## hexagonal SrCuSn in P6_3/mmc
MS0 results
mean atomic volume: 27.0 Å3/atom

## HfZrO4 in P-4m2
r²SCAN results
E_coh (SOC): 7.56 eV per atom

## glassy 55.6ZrO2-33.3TiO2-11.1Bi2O3 (mol%)
r2SCAN+rVV10 results
remark: a learned potential made the glass
mass per unit volume: 5.85 g/cm3

## La2CuSnO6 in P21/m
r2SCAN+U results
average QTAIM atomic volume of La: 17.8 Å³
average QTAIM atomic volume of Cu: 9.0 Å³
average QTAIM atomic volume of Sn: 9.8 Å³
average QTAIM atomic volume of O: 12.7 Å³

## K2SrCd2S4 in C2/m
PET-OMat-S+D3(BJ) (machine-learned potential) results
E_f: -1.26 eV per atom

## Pt(111) bonded to LaAlO3(10−14)
r2SCAN+rVV10 with HSE06 band edges results
Schottky barrier height for electrons: 2.44 eV

## tetragonal Ti2TaSn in P4/mmm
PET-OMat-S (machine-learned potential) results
bulk modulus B: 127 GPa

## orthorhombic RbEuPO4 in Pnma
r2SCAN shifted to the HSE06 gap results
refractive index in the long-wavelength limit: 1.70
electronic contribution to the dielectric constant: 2.87
refractive index at 589 nm: 1.72
Δn(λ → ∞): 0.012
Δn(589 nm): 0.012
Abbe number Vd: 46

## amorphous Ta95Hf5 oxide
r2SCAN+rVV10 results
remark: a learned potential made the glass
⟨Z*⟩ of Hf: 5.37 e
⟨Z*⟩ of O: -2.51 e
⟨Z*⟩ of Ta: 6.25 e

## trigonal BiGeTe3 in P-31m
r2SCAN+rVV10 results
κph,a (300 K, r2SCAN BTE): 2.53 W/(m K)
phonon thermal conductivity along b at room temperature from r²SCAN Boltzmann transport calculations: 2.53 W/(m K)
c-axis lattice thermal conductivity at room temperature from the Boltzmann transport equation with r2SCAN: 0.87 W/(m K)
phonon mean-free-path at a normalised accumulated thermal conductivity of 0.5 at room temperature (Peierls–Boltzmann equation, r²SCAN): 44.7 nm
average lattice thermal conductivity κL at room temperature without isotope scattering (Boltzmann transport equation, r2SCAN): 1.99 W/(m K)
proportion of heat-carrying phonon scattering due to four-phonon interactions in an r2SCAN BTE calculation at room temperature: 8.7 %

## monoclinic KScCrBr6 in C2/c
r2SCAN+U+rVV10 results
density of states effective mass for electrons: 9.9 m0
300 K effective density of conduction-band states NC: 7.8e+20 cm⁻³
spacing of the two lowest conduction bands in the spin channel of the CBM: 0.00 eV
separation between the spin-up and spin-down conduction band minima: 0.61 eV
hole effective mass: 29 m0
hole density-of-states effective mass: 8.3 m0

## cubic ZrAuCu4 in F-43m, under biaxial strain of -0.8% in the (111) plane
PET-MAD-S 1.6 (machine-learned potential) results
mean atomic volume: 13.6 Å3/atom

## trigonal TlAlMo2O8 in P-3m1
PET-MAD-S 1.6 (machine-learned potential) results
mean atomic volume: 16.4 Å3/atom

## orthorhombic Lu2Ti2O5Se2 in Cmmm
r²SCAN results
equilibrium crystal shape (ECS) elongation: 1
percentage of total facet area from the dominant form in the equilibrium morphology: 95 %

## rhombohedral Cd4ZnS5 in R3m
HSE results
computed smallest direct gap: 2.20 eV
computed Eg (with SOC): 2.18 eV

## tetragonal SrAgZnGe2 in I-4m2
r²SCAN results
lowest optical phonon frequency at Γ (imaginary shown as negative): 49.50 cm^-1

## Ru2InSi in P4/mmm
r²SCAN results
E_f: -0.35 eV per atom

## monoclinic Cd2Ge2As3P in C2, vacancy on the Ge sublattice (V_Ge)
HSE results
remark: further charges may be stable
trap level Et − Ev (2+/0): 0.04 eV
trap depth Ec − Et (2+/0): 0.78 eV

## tetragonal La2MgAl2 in P4/mbm
r²SCAN results
Vzz at the Al nucleus: -2.05 ×10²¹ V/m²
(Vxx − Vyy)/Vzz at the Al site: 0.84
magnitude of CQ(Al): 7.26 MHz
highest ν_NQR(Al): 1.97 MHz

## cubic Hf2Ir in Fd-3m
r²SCAN results
unscreened plasma frequency: 1.92 eV
Fermi-surface rms average of vF: 1.86 ×10⁵ m/s
λ × ρ0: 26.1 ×10⁻¹⁶ Ω m²

## tetragonal Pt9InGa2 in P4/mmm
r²SCAN results
magnitude of CQ(Ga): 1.77 MHz
highest ν_NQR(Ga): 0.887 MHz

## monoclinic CoSnS in P2_1/c
r²SCAN results
elastic tensor component C46: -20.7 GPa

## monoclinic GaScIn2N4 in Cm, under biaxial strain of -1% in the (100) plane
HSE results
lowest optical phonon frequency at Γ (imaginary shown as negative): 114.7 cm^-1

## triclinic Sm(NH2SO3)3·2H2O (010) in P-1, terminated by 3 H over NH2O, from the bulk band edges
HSE results
remark: 4f levels left out
surface IP: 8.09 eV